1. CdMg2Te5Zn2 [I-4m2, tetragonal]: derived from AMSET without the carriers' screening of phonons (r2SCAN's bands fitted to HSE06's, with spin-orbit coupling), and from the phonons' Boltzmann equation (r2SCAN+rVV10) peak p-type ZT at 900 K with the lattice thermal conductivity scaled from 300 K 0.433
2. rock-salt CZr, at 600 K: r²SCAN phonon frequency at which cumulative κ_lat reaches 50% of the total 177 cm-1, phonon frequency at which cumulative κ_lat reaches 90% of the total 473 cm-1